{"compound": "Ta5S8", "space_group": "C2/m, #12", "system": "biaxial ε∥ = +1.6%, (100) plane", "method": "r²SCAN+D3(BJ)", "longest distance from S to its first shell of neighbours [Å]": 2.540, "strain normal to the (100) plane [%]": -0.915}